Q: What does PBEsol give for trigonal TaSi5CGe5 [P3m1]?
A: The unit cell volume is 237.2 Å³ and the number of formula units Z is 1.

Q: What does r2SCAN give for cubic Ca7K [Im-3m]?
A: The unit cell volume is 728.5 Å³ and the number of atoms in the cell is 16.

Task: estimate the r2SCAN result for tetragonal ordered Na0.2Li0.8F [I4/m].
Answer: unit cell volume 177.8 Å³ and number of atoms in the cell 20

Q: What does PBEsol give for monoclinic MoW3Si8 [C2/m]?
A: The unit cell volume is 320.6 Å³ and the number of formula units Z is 2.

Q: What does optB88-vdW give for O'3-NiNaO2 [C2/m]?
A: The unit cell volume is 80.24 Å³, the number of atoms in the cell is 8 and the volume per atom is 10.03 Å³.

Q: What does HISS give for monoclinic Mg2Ca2Sr2Sb2AsP [Cm]?
A: The unit cell volume is 573.9 Å³, the number of formula units Z is 2 and the volume per atom is 28.70 Å³.

Q: What does HSEsol give for tetragonal AgZn3Ba4Ge4 [I-42m]?
A: The unit cell volume is 625.7 Å³ and the number of atoms in the cell is 24.

Q: What does MACE-MPA-0 (machine-learned potential) give for W2NiPt [P4/mmm]?
A: The unit cell volume (4 atoms) is 58.17 Å³ and the volume per atom is 14.54 Å³.